{"formula": "Ag8P", "sg": "I4/mmm", "xc": "GGA-PBEsol", "conventional cell volume [Å³]": 296.3, "number of formula units Z": 2}